Calculated properties

Calculations on intermetallic Fe4Co4PtNi in Amm2 with WC (remark: another spin order may be lower) yield a net magnetic moment of 17.16 μB/formula unit. Calculations on rubidium lithium gallium fluoride (Rb2LiGaF6) in R-3m with r2SCAN meta-GGA yield a net magnetic moment of 0.00 μB/formula unit. With r2SCAN+U+rVV10, we obtain for FeF2·2H2O in C2/m a net magnetic moment of 0.00 μB/formula unit. Calculations on intermetallic Fe2Cu2Al3 in Cmmm with r2SCAN meta-GGA yield a net magnetic moment of 0.00 μB/formula unit. With r2SCAN+U, we obtain for CaCuO2 in C2/m a net magnetic moment of 0.00 μB/formula unit. With r2SCANh, we obtain for NSeTa in P2_13 a net magnetic moment of 0.00 μB/formula unit. Calculations on Mn2Fe5O12 in R3 with r2SCAN+U yield a net magnetic moment of 0.00 μB/formula unit. Calculations on intermetallic TiAu3In2 in P4/mmm with DFT (PBEsol) (remark: another spin order may be lower) yield a net magnetic moment of 0.83 μB/formula unit.